First-principles data

CeAu2Al2 in P4/nmm by r²SCAN → phonon cut-off frequency ν_max 322 cm-1, average phonon frequency ⟨ω⟩ 155 cm-1, first-moment Debye temperature 297 K, largest frequency gap in the phonon band structure 121 cm-1, vibrational energy at 0 K 28.8 meV/atom, mass-specific isochoric heat capacity at 298 K 0.199 J/g·K
Mn2GeSe4 in I-42m by r²SCAN+rVV10 → phonon cut-off frequency ν_max 289 cm-1, maximum ω_LO(Γ) 289 cm-1, average phonon frequency ⟨ω⟩ 157 cm-1, first-moment Debye temperature 301 K, largest frequency gap in the phonon band structure 11 cm-1, vibrational energy at 0 K 29.2 meV/atom
spinel cadmium dichromium tetraoxide by r²SCAN+U → phonon cut-off frequency ν_max 692 cm-1, average phonon frequency ⟨ω⟩ 386 cm-1, first-moment Debye temperature 740 K, largest frequency gap in the phonon band structure 18 cm-1, vibrational energy at 0 K 71.7 meV/atom, mass-specific isochoric heat capacity at 298 K 0.460 J/g·K
C49 hafnium digermanide by r²SCAN → phonon cut-off frequency ν_max 246 cm-1, average phonon frequency ⟨ω⟩ 154 cm-1, first-moment Debye temperature 296 K, largest frequency gap in the phonon band structure 0 cm-1, vibrational energy at 0 K 28.7 meV/atom, mass-specific isochoric heat capacity at 298 K 0.220 J/g·K
L12 ScPd3 by r²SCAN → phonon cut-off frequency ν_max 216 cm-1, average phonon frequency ⟨ω⟩ 145 cm-1, first-moment Debye temperature 278 K, largest frequency gap in the phonon band structure 0 cm-1, vibrational energy at 0 K 27.0 meV/atom, mass-specific isochoric heat capacity at 298 K 0.262 J/g·K
V2Cu3Sb4 in P63/mmc by r²SCAN → phonon cut-off frequency ν_max 307 cm-1, average phonon frequency ⟨ω⟩ 145 cm-1, first-moment Debye temperature 278 K, largest frequency gap in the phonon band structure 0 cm-1, vibrational energy at 0 K 27.0 meV/atom, mass-specific isochoric heat capacity at 298 K 0.274 J/g·K
Ag2NiF4 in Pbam by r²SCAN+U → phonon cut-off frequency ν_max 452 cm-1, maximum ω_LO(Γ) 452 cm-1, average phonon frequency ⟨ω⟩ 212 cm-1, first-moment Debye temperature 407 K, largest frequency gap in the phonon band structure 0 cm-1, vibrational energy at 0 K 39.5 meV/atom
BiAlBr6 in P-1 by r²SCAN+rVV10 → phonon cut-off frequency ν_max 442 cm-1, maximum ω_LO(Γ) 442 cm-1, average phonon frequency ⟨ω⟩ 128 cm-1, first-moment Debye temperature 246 K, largest frequency gap in the phonon band structure 151 cm-1, vibrational energy at 0 K 23.9 meV/atom
TlCu2O2 in Imma by r²SCAN → phonon cut-off frequency ν_max 660 cm-1, maximum ω_LO(Γ) 660 cm-1, average phonon frequency ⟨ω⟩ 255 cm-1, first-moment Debye temperature 489 K, largest frequency gap in the phonon band structure 27 cm-1, vibrational energy at 0 K 47.4 meV/atom
VF3·3H2O in R3m by r²SCAN+U+rVV10 → phonon cut-off frequency ν_max 3480 cm-1, maximum ω_LO(Γ) 3480 cm-1, average phonon frequency ⟨ω⟩ 960 cm-1, first-moment Debye temperature 1842 K, largest frequency gap in the phonon band structure 1547 cm-1, vibrational energy at 0 K 178.6 meV/atom
Bi3Se4Br in C2/m by r²SCAN+rVV10 → phonon cut-off frequency ν_max 199 cm-1, maximum ω_LO(Γ) 198 cm-1, average phonon frequency ⟨ω⟩ 105 cm-1, first-moment Debye temperature 202 K, largest frequency gap in the phonon band structure 0 cm-1, vibrational energy at 0 K 19.6 meV/atom